{"compound": "LiLa2AuO2S2", "space_group": "P-4m2", "method": "DFT-HSE06", "me* [m0]": 0.37}
{"compound": "Li3SO4F", "space_group": "P-43m, cubic", "method": "MS-B86bl", "me* [m0]": 0.66}
{"compound": "Zn4S2SeTe", "space_group": "I-4, tetragonal", "method": "DFT (LDA)", "me* [m0]": 0.12}
{"compound": "K2Ag2CaCl6", "space_group": "C2/m", "method": "r2SCAN+rVV10", "me* [m0]": 0.52}
{"compound": "Al2In2GaN5", "space_group": "R-3m, rhombohedral", "method": "DFT-PBEsol", "me* [m0]": 0.29}
{"compound": "FrGdMo2O8", "space_group": "P-3m1, trigonal", "method": "r2SCAN+U", "me* [m0]": 1.50}
{"compound": "CsAgTcBr6", "space_group": "P312", "method": "r2SCAN+rVV10", "me* [m0]": 6.60}
{"compound": "Ac2CuO4", "space_group": "I4/mmm, tetragonal", "method": "DFT-r2SCAN", "me* [m0]": 1.50}
{"compound": "Cs2KRuCl6", "space_group": "Fm-3m", "method": "r2SCAN+rVV10", "me* [m0]": 7.30}
{"compound": "Rb4KCu3F12", "space_group": "I4/mmm", "method": "DFT-r2SCAN", "me* [m0]": 1.40}
{"compound": "MoSeTe", "space_group": "R3m, rhombohedral", "method": "DFT (LDA)", "me* [m0]": 0.58}
{"compound": "FePO4-II", "method": "r2SCAN+U", "me* [m0]": 11.00}